DFT results

CaBi2Ta2O9 [Cmc21], Mn on Ta's site, in the growth that favours it most
functional: r2SCAN with HSE06 band edges
remark: further charges may be stable
formation energy in the 0 charge state with the Fermi level at the valence band maximum: 1.57 eV
formation energy in the -1 charge state with the Fermi level at the valence band maximum: 2.44 eV
formation energy in the -2 charge state with the Fermi level at the valence band maximum: 5.03 eV
formation energy in the -3 charge state with the Fermi level at the valence band maximum: 8.19 eV

As₂SeS₂ [P2₁/c, no. 14], N dopant on a Se site (NSe), at the defect's most favorable μ limit
functional: r2SCAN+rVV10 with HSE06 band edges
formation energy in the +1 charge state with the Fermi level at the valence band maximum: 3.00 eV
formation energy in the 0 charge state with the Fermi level at the valence band maximum: 3.21 eV
formation energy in the -1 charge state with the Fermi level at the valence band maximum: 3.84 eV

Sb4(P2Se6)3 [P21/c], Cl on Se's site, site 4e at 0.16 0.65 0.11, in the growth that favours it most
functional: r2SCAN+rVV10 with HSE06 band edges
remark: further charges may be stable
formation energy in the +1 charge state with the Fermi level at the valence band maximum: -0.45 eV
formation energy in the -1 charge state with the Fermi level at the valence band maximum: 2.12 eV

Mg2SnGeP4 [I-4], Sb on Sn's site, in the growth that favours it most
functional: r2SCAN with HSE06 band edges
formation energy in the +1 charge state with the Fermi level at the valence band maximum: -0.06 eV
formation energy in the 0 charge state with the Fermi level at the valence band maximum: 1.51 eV
formation energy in the -1 charge state with the Fermi level at the valence band maximum: 3.42 eV

dolomite-type MgSnB₂O₆, O self-interstitial (Oᵢ), at the defect's most favorable μ limit
functional: r2SCAN with HSE06 band edges
remark: further charges may be stable
formation energy in the +2 charge state with the Fermi level at the valence band maximum: 2.73 eV
formation energy in the +1 charge state with the Fermi level at the valence band maximum: 2.88 eV
formation energy in the 0 charge state with the Fermi level at the valence band maximum: 3.90 eV
formation energy in the -1 charge state with the Fermi level at the valence band maximum: 7.60 eV
formation energy in the -2 charge state with the Fermi level at the valence band maximum: 11.16 eV

NbInSr₂O₆ [P2₁/c, no. 14], interstitial H (Hᵢ), at the defect's most favorable μ limit
functional: r2SCAN with HSE06 band edges
remark: further charges may be stable
formation energy in the +1 charge state with the Fermi level at the valence band maximum: -1.85 eV
formation energy in the -1 charge state with the Fermi level at the valence band maximum: 6.55 eV

Y₂OS₂ [P2₁/c, no. 14], Y self-interstitial (Yᵢ), at the defect's most favorable μ limit
functional: r2SCAN with HSE06 band edges
remark: further charges may be stable
formation energy in the +3 charge state with the Fermi level at the valence band maximum: -1.07 eV
formation energy in the +2 charge state with the Fermi level at the valence band maximum: 0.69 eV
formation energy in the +1 charge state with the Fermi level at the valence band maximum: 3.29 eV
formation energy in the 0 charge state with the Fermi level at the valence band maximum: 6.24 eV

ordered Mg₀.₅Cd₀.₅Te [I4̄2d, no. 122], Cd self-interstitial (Cdᵢ), at the defect's most favorable μ limit
functional: r2SCAN+rVV10 with HSE06 band edges
remark: further charges may be stable
formation energy in the +1 charge state with the Fermi level at the valence band maximum: 0.46 eV
formation energy in the 0 charge state with the Fermi level at the valence band maximum: 2.06 eV